Calculated properties

1. Sr4CaCl10 (Immm): the RPA on formation and cohesion (on r2SCAN's orbitals) RPA cohesive energy 4.11 eV atom⁻¹, formation energy from exact exchange plus RPA correlation (EXX+RPA) -2.82 eV atom⁻¹
2. W<sub>5</sub>Si<sub>3</sub> in contact with GaN(10-10): r2SCAN with HSE06 band edges (remark: this method failed its lab check) n-type Schottky barrier height 0.67 eV, p-type Schottky barrier height 2.49 eV
3. Mg<sub>3</sub>Zn<sub>2</sub>S<sub>4</sub>Te (P1): PBEsol E<sub>f</sub> -1.04 eV atom⁻¹
4. ordered V<sub>3</sub>As<sub>0.5</sub>P<sub>0.5</sub> (Pm-3): r2SCAN shear modulus 129 GPa, tensile modulus 323 GPa